First-principles data

the copper tin chloride Cu2Sn2Cl7 (C2/m) was studied in r2SCAN+rVV10, where its net magnetic moment equals 0.0 μB/atom.
Mn2AlB2 MAB phase (Cmmm) (biaxially strained by +3% in the (001) plane, cell otherwise fixed) was studied in LDA, where its net magnetic moment equals 0.2 μB/atom.
Mn2FeCoHfZrSi4 (P2) was studied in GGA-PBEsol, where its net magnetic moment equals 0.5 μB/atom.
the scandium gallium chromium selenide ScGa2CrSe6 (Cm) was studied in r2SCAN+rVV10 (remark: the magnetic order is undecided), where its net magnetic moment equals 0.3 μB/atom.
Within r²SCAN, Ni4Zn9 (I-43m) is found to have a net magnetic moment of 0.0 μB/atom.
intermetallic PtCoNi6 (Pmm2) was studied in LDA, where its net magnetic moment equals 0.7 μB/atom.
Within GGA-PBEsol, intermetallic NbCu7 (Fm-3m) (+1.6% isotropic strain within the (001) plane) (remark: doubtful) is found to have a net magnetic moment of 0.2 μB/atom.
Within r²SCAN, CaBi2Se4 (Pm) is found to have a net magnetic moment of 0.0 μB/atom.
Within r²SCAN, Ti6MoAl (R-3m) is found to have a net magnetic moment of 0.0 μB/atom.
the potassium chromium fluoride KCrF3 (P4/mmm) was studied in r2SCAN+U, where its net magnetic moment equals 0.0 μB/atom.
Within r2SCAN+U, the potassium zinc chromium fluoride KZnCrF6 (P-31c) is found to have a net magnetic moment of 0.3 μB/atom.
Sn4GeTe4Se (R3m) was studied in HSE06+D3, where its net magnetic moment equals 0.0 μB/atom.
Within r²SCAN, intermetallic VCr2 (I4/mmm) is found to have a net magnetic moment of 0.0 μB/atom.
Within r²SCAN, intermetallic Tm4Mn4Sn7 (I4/mmm) (remark: 4f moments left out) is found to have a net magnetic moment of 0.0 μB/atom.
Within r2SCAN+U+rVV10, the calcium silver molybdenum chloride CaAgMoCl6 (P-31c) is found to have a net magnetic moment of 0.3 μB/atom.
Within r2SCAN+rVV10, intermetallic Ba2IrGa2 (R-3m) is found to have a net magnetic moment of 0.0 μB/atom.
Within r²SCAN, TaCr4Ga (F-43m) is found to have a net magnetic moment of 0.0 μB/atom.
Within GGA-PBEsol, ZnCuSn2O6 (R3) is found to have a net magnetic moment of 0.1 μB/atom.
the barium rhodium oxide BaRhO3 (R-3m) was studied in r²SCAN, where its net magnetic moment equals 0.2 μB/atom.
VOF (P2/m) was studied in r2SCAN+U, where its net magnetic moment equals 0.7 μB/atom.
HgMnSeTe (P-4m2) was studied in LAK (remark: not the ground state), where its net magnetic moment equals 1.2 μB/atom.
intermetallic Zr26Pd27Sn27 (F-43m) was studied in r²SCAN, where its net magnetic moment equals 0.0 μB/atom.
pyrite-type MnS2 was studied in LAK (remark: in its own antiferromagnetic order), where its net magnetic moment equals 0.0 μB/atom.
Within r2SCAN+U, Ca3V2Si4O14 (C2/c) is found to have a net magnetic moment of 0.0 μB/atom.